Computed values

InPO4 [I41/amd, No. 141] | HSE | calculated electronic band gap: 5.14 eV [experiment: InPO4 (orthorhombic, Cmcm): band gap 4.5 eV]
Hf0.75Ti2.25Ni20B6 [Fm-3m, No. 225], random alloy | r²SCAN | ΔE_f: -0.43 eV atom⁻¹
ordered Mg2In2.5Ga0.5 [P4/mmm, No. 123] | HSE | mean density of states in a window of roughly ±0.2 eV centred on E_F: 0.334 states/eV per atom
W2MoTe6 [P3m1] | r²SCAN | NLO coefficient d_powder: 5.27 pm/V | d_max for E(2ω) ∥ E(ω): 7.50 pm/V | Miller's delta: 0.002 pm/V
LiNaMoO4 [I-4, No. 82] | r²SCAN (remark: doubtful) | direction-averaged hole mass m_h (harmonic mean): 6.957 m₀
Li2ZrSe3 [C2/m, No. 12] | r²SCAN | ΔE_hull: 0.0 meV atom⁻¹ | energy of cohesion: 4.28 eV atom⁻¹ | density: 4.56 g/cm3
Ir2HfGa [I4/mmm] | r²SCAN | asymmetry parameter of the electric field gradient at Hf: 0.00 | electric field gradient V_zz at Ga: 1.15 ×10²¹ V/m² | asymmetry parameter of the electric field gradient at Ga: 0.00
Ba2Au3Ga6 [P-62m, No. 189] | r²SCAN | electric field gradient V_zz at Ba: -3.94 ×10²¹ V/m² | asymmetry parameter of the electric field gradient at Ba: 0.00 | absolute value of the nuclear quadrupole coupling constant of barium: 22.5 MHz | highest ν_NQR(Ba): 11.2 MHz
Cr6AlSi2B6 [Cmmm, No. 65] | r²SCAN | density: 5.71 g/cm3 | energy of cohesion: 5.08 eV atom⁻¹ | density of states at the Fermi level: 0.276 per eV per atom
Ag0.1Cu0.9AlO2 [R-3m, No. 166], random alloy | r²SCAN | E_mix: 4.9 meV atom⁻¹ | solid-solution interaction parameter W: 0.220 eV per shared site | density: 5.27 g/cm3 | deviation from Vegard's law, (V − V_Vegard)/V_Vegard: 0.0 %
Pd5Ag2 (100) surface [C2/c, No. 15], 12.3 Å thin film | EAM (force field) | surface energy per unit area: 1.91 J/m2
Sr3Fe3TaSi2O14 [P321, No. 150], at 300 kelvin | r2SCAN+U | κ_L ∥ a (within one 100 nm grain): 1.1 W m-1 K-1 | intragranular κ_lat along the b axis (grain size 100 nm): 1.1 W m-1 K-1 | lattice thermal conductivity along the c axis within a single 100 nm grain: 1.6 W m-1 K-1
Ra2NCl [R-3m, No. 166] | r2SCAN+rVV10 | ΔE_f: -1.47 eV atom⁻¹
Ta6CoAs2 [P-62m, No. 189] | r²SCAN | mean atoms-in-molecules (AIM) charge on Ta: 0.75 e | mean atoms-in-molecules (AIM) charge on Co: -1.45 e | mean atoms-in-molecules (AIM) charge on As: -1.53 e
KCaVO4 [Cmcm, No. 63] | r²SCAN | ΔE(VB1–VB2): 0.00 eV
HfFeB4 [Cmmm, No. 65] | r²SCAN | electric field gradient V_zz at Hf: -2.95 ×10²¹ V/m² | asymmetry parameter of the electric field gradient at Hf: 0.12 | absolute value of the nuclear quadrupole coupling constant of hafnium: 240 MHz | highest ν_NQR(Hf): 51.4 MHz | electric field gradient V_zz at Fe: -0.51 ×10²¹ V/m² | asymmetry parameter of the electric field gradient at Fe: 0.67
CaCl2 [P42/mnm, No. 136] | HSEsol | calculated electronic band gap: 6.70 eV [experiment: CaCl2 (Pnnm): band gap 10.5 eV (single crystal, XPS and quantum yield)]
YNbO4 [P2/c] | r²SCAN | calculated direct band gap: 4.194 eV [experiment: YNbO4 (C2/c): band gap 4.1 eV]
BaCa2Pt2 [Cmc21, No. 36] | r²SCAN | volume: 28.2 A^3/atom
zinc-blende ZnS [F-43m] | r²SCAN | specific heat capacity at 300 K: 0.465 J g⁻¹ K⁻¹
Sc3Au2Ga3 [Cmcm, No. 63] | r²SCAN | density of states at the Fermi level with spin-orbit coupling: 0.47 per eV per atom
sulvanite-type Cu3VTe4, point defect Si_V, growth conditions most conducive to defect formation | r2SCAN+rVV10 with HSE06 band edges | formation energy at the VBM for charge state 0: 1.33 eV | formation energy at the VBM for charge state -1: 1.42 eV
Sc6Au5Zn [Cmmm] | r²SCAN | electric field gradient V_zz at Zn: 1.63 ×10²¹ V/m² | asymmetry parameter of the electric field gradient at Zn: 0.96 | absolute value of the nuclear quadrupole coupling constant of zinc: 4.82 MHz | highest ν_NQR(Zn): 1.28 MHz
Ti2AsF [R-3m, No. 166] | r2SCAN+rVV10 (remark: the magnetic order is undecided) | site magnetic moment (max.): 0.49 Bohr magnetons | saturation magnetic polarisation J_s: 0.00 T | absolute value of the spin polarization at E_F: 0.00 % | energy of the lowest non-ferromagnetic order relative to the ferromagnetic state: 0.0 meV per magnetic atom
beta-Si3N4 [P63/m], O on N's site next to O on N's site | HSE (remark: the host may rearrange around O_N–O_N(-2); the host may rearrange around O_N(-1)) | E_b for O_N (q = -1) + O_N (q = -1) ⇌ (O_N–O_N) (q = -2) (energy cost of separating the pair): 0.60 eV
YRh4Si2 [Pnma, No. 62] | GGA-PBEsol | resistivity temperature coefficient α at 300 K: 0.37 % per K | electrical resistivity at 77 K: 10 uOhm cm | lowest 8 nm nanowire resistivity among the three axes at 300 K: 51 uOhm cm | current-weighted electron mean free path at 300 K: 5.9 nm | Drude scattering time τ at 300 K: 17 fs | κ_e (Wiedemann–Franz, 300 K): 12 W m-1 K-1
K2TcI4Br2 [C2/m, No. 12] | r2SCAN+rVV10 | electron DOS effective mass: 3.6 m₀ | N_c at 300 K: 1.7e+20 per cm³ | energy of the next same-spin conduction band above the lowest conduction band: 0.01 eV | effective mass (holes): 0.93 m₀ | density of states effective mass of holes: 1.4 m₀ | effective density of states for holes at T = 300 K: 4e+19 per cm³
Ca5Si2As2 [Cmce] | r2SCAN+rVV10 | ΔE_hull: 75 meV atom⁻¹ | energy of cohesion: 3.95 eV atom⁻¹ | density: 2.94 g/cm3
AgRuO4 [I41/a, No. 88] | r²SCAN (remark: without LO-TO splitting) | highest optical phonon frequency at Γ: 819 cm-1
tetragonal Sr2TiO4(001)/cubic Ge(100), fit 3 | r2SCAN+rVV10 | ideal work of separation: 0.892 J/m2 | shortest interfacial contact distance: 1.84 Å | interface dipole Δ: -2.88 eV
CrTi4S8 [C2/m, No. 12] | r²SCAN | C46: -6.3 GPa
PrErH2Cl4 [P-6m2], Pr vacancy | HSE (remark: further charges may be stable; 4f levels left out) | transition level (+/−) above E_v: 2.27 eV | transition level (+/−) below E_c: 2.72 eV | transition level (−/3−) above E_v: 4.78 eV | transition level (−/3−) below E_c: 0.22 eV